Q: What does HSE06 give for Mg₂HgTe₃ in No. 119?
A: The calculated bandgap is 1.87 eV.

Task: estimate the r2SCAN+U result for RbMnHP₃O₁₀ in No. 15.
Answer: calculated bandgap 1.00 eV